First-principles data

Formula  Space group  System  Theory  Remark  Result  measured
Hf3TiO8  I-42m  O vacancy, site 8i at 0.21 0.21 0.16  r2SCAN with HSE06 band edges  -  emission width at 300 K (hole capture at charge 0) 0.61 eV  -
orthorhombic YScO₃  No. 73  N on the O site, on the 16f position with (x, y, z) = (0.12, 0.11, 0.16)  HSE06  -  emission width at 300 K (electron capture at charge 0) 0.67 eV  -
Y4Rh3Si  Pmm2  -  r2SCAN  -  width of hyperbolic range 0.00 eV; mean interband ε2 from 800 to 2500 nm 42  -
tetragonal CoPt₂(001) slab  No. 139  Pt-terminated, with Co beneath  r2SCAN  -  outer atoms move out from slab middle (Pt) -0.03 Å  -
rhombohedral CuIn₂S₃Cl  No. 166  -  r2SCAN  -  band centre from the valence band top (filled shells, S 3p) -3.06 eV; electrons per atom (filled shells, Cl 3p) 5.4; band centre from the valence band top (filled shells, Cl 3p) -3.99 eV  -
orthorhombic Ca₂PtH₄  No. 59  -  r2SCAN  -  mean electron mass 0.66 m_e  -
orthorhombic TiCoSi  No. 62  -  OFR2  doubtful: it includes the strain energy of another functional's geometry  energy of formation -0.81 eV/atom  -
orthorhombic LaPtGa₂Al  No. 44  -  r2SCAN  -  field gradient Vzz (La) 8.34 ×10²¹ V/m²; field gradient's asymmetry (La) 0.01; quadrupole coupling size (La) 41.6 MHz; highest NQR line (La) 8.91 MHz; field gradient Vzz (Al) 3.22 ×10²¹ V/m²; field gradient's asymmetry (Al) 0.07  -
hexagonal LaZnIn  No. 194  -  r2SCAN  metallic, and in good metals electrons carry most of the heat  bulk over shear modulus 2.48; longitudinal sound speed 3.56 km/s; transverse sound speed 1.82 km/s; mean sound speed 2.04 km/s; Debye temperature 207 K; minimum lattice thermal conductivity 0.47 W/(m K)  -
tetragonal TiAu₂  No. 139  -  HSE06  -  net moment 0.24 μB/atom  -
rhombohedral Ba₃(BO₃)₂  No. 167  free carriers (electrons)  HSE06+SOC  -  highest power factor over relaxation time (with a coefficient of at least 100 microvolt per K, 300 K) 2.9 ×10¹⁰ W/(m K² s)  -
zinc-blende AlP  -  ε_[111] = +1.2%, uniaxial  HLE17  -  theoretical band gap 2.77 eV  unstrained AlP (zincblende, F-43m): band gap = 2.45 eV (298 K, indirect)